compound  symmetry  theory  result
TcCs2Br6  Fm-3m  r²SCAN+rVV10  unit cell volume (Z = 4) 1201 Å³; volume per atom 33.36 Å³
Ti4C2SnP  P-6m2  optB88-vdW  unit cell volume (Z = 1) 111.6 Å³
Hf2ThO3I6  Cm  rVV10  unit cell volume (Z = 2) 627.7 Å³
In4Si3GeO14  R-3m  r2SCAN  unit cell volume (hexagonal axes) 645.6 Å³; number of formula units Z 3
LaPtAlSi  Cmcm  r²SCAN+rVV10  unit cell volume (Z = 4) 324.0 Å³; volume per atom 20.25 Å³
La3CuGe3  Imm2  HISS  unit cell volume (Z = 2) 349.4 Å³; volume per atom 24.96 Å³
TaMg2N3  C2/c  r2SCAN  unit cell volume 293.8 Å³; number of formula units Z 4
rock-salt SnSe  Fm-3m  LAK  unit cell volume 234.9 Å³; number of atoms in the cell 8
VNpCsCl6  P312  r²SCAN+U+rVV10  unit cell volume 306.3 Å³; number of formula units Z 1
BiCa2ScO6  R3  PBEsol  unit cell volume (hexagonal axes, Z = 3) 394.0 Å³
FrTe3Se  P-1  r²SCAN+rVV10  unit cell volume (Z = 2) 403.4 Å³
carbon diselenide  P42/mnm  rVV10  unit cell volume (Z = 2) 176.3 Å³; volume per atom 29.39 Å³
SnTi2CaSrO8  Cm  MACE-MPA-0 (machine-learned potential)  unit cell volume 359.7 Å³; number of atoms in the cell 26
Al2YSc3N6  Cm  PET-OMAD-S (machine-learned potential)  unit cell volume 305.6 Å³; number of atoms in the cell 24
Lu2SnN  R-3m  BEEF-vdW  unit cell volume (hexagonal axes, 12 atoms) 234.2 Å³
In2SbTe5  P-3m1  r²SCAN+rVV10  unit cell volume (48 atoms) 1654 Å³
Bi2Ti2CaO  P4/mmm  r2SCAN  unit cell volume (Z = 1) 133.9 Å³; volume per atom 22.31 Å³
Sn3Si2Ge  I-4m2  GFN1-xTB (tight binding)  unit cell volume 332.8 Å³; number of formula units Z 2
W2GeSi  P-6m2  r2SCAN  unit cell volume 61.31 Å³; number of formula units Z 1
sodium zinc antimonide  P4/nmm  r2SCAN  unit cell volume (Z = 2) 145.1 Å³
In3KCl6  P21/c  r²SCAN+rVV10  unit cell volume 578.4 Å³; number of atoms in the cell 20; volume per atom 28.92 Å³
SnAg2BaS4  I222  vdW-DF-cx  unit cell volume (16 atoms) 389.9 Å³
BaCdZn2  R3m  HSE06  unit cell volume (hexagonal axes) 335.8 Å³; number of atoms in the cell 12; volume per atom 27.98 Å³
orthorhombic magnesium germanium nitride  Pna21  PET-OMat-S (machine-learned potential)  unit cell volume 193.4 Å³; number of atoms in the cell 16